{"formula": "orthorhombic TaNb2Sn", "sg": "Cmcm, #63", "xc": "DFT (r2SCAN)", "total spin moment per formula unit [μB]": 0.00}
{"formula": "thortveitite-type Mn2P2O7", "sg": "C2/m", "xc": "r²SCAN+U", "magnetic moment per formula unit [μB]": 0.00}
{"formula": "tetragonal MnRh2Cd4", "sg": "P4/mmm, #123", "xc": "optB88-vdW", "net moment [μB/formula unit]": 0.00}
{"formula": "hexagonal Zr36TaGe17N18", "sg": "P-6m2, #187", "xc": "DFT (PBEsol)", "total magnetic moment [μB/formula unit]": 0.00}
{"formula": "tetragonal Rb3SiF7", "sg": "P4/mbm, #127", "xc": "DFT (r2SCAN)", "net magnetic moment [μB/formula unit]": 0.00}
{"formula": "HoS", "sg": "Fm-3m", "xc": "DFT (PBEsol)", "remark": "other calculations of this phase find no net moment", "magnetic moment [μB per formula unit]": 3.31}
{"formula": "orthorhombic Ca2PtZn", "sg": "Amm2, #38", "xc": "DFT (r2SCAN)", "magnetic moment [μB per formula unit]": 0.00}
{"formula": "Bi3AsSe3", "sg": "P21/m", "xc": "r²SCAN+rVV10", "total magnetic moment [μB per formula unit]": 0.00}